Computed values

- monoclinic La$_2$YCl$_3$ [C2/m]: DFT-LDA (remark: doubtful: it includes the strain energy of another functional's geometry) enthalpy of mixing ΔH$_{mix}$ from the R$\bar{3}$m end members YCl and LaCl -30.51 meV/atom